Formula & Symmetry & Functional & Result \\
\hline
Sc2MgPd4Al & R-3m & r²SCAN & energy above hull 0.0 meV/atom; cohesive energy 4.62 eV/atom; states at Fermi level 0.52 per eV per atom; unenhanced Sommerfeld coefficient 9.68 mJ/(mol K²); density 7.18 g/cm³ \\
Na6Pb3P4S16 & R3m & r²SCAN & isochoric heat capacity (50 K) 226 J/(mol K); isochoric heat capacity (100 K) 412 J/(mol K); isochoric heat capacity (200 K) 577 J/(mol K); isochoric heat capacity (298 K) 644 J/(mol K); isochoric heat capacity (600 K) 699 J/(mol K); isochoric heat capacity (1000 K) 713 J/(mol K) \\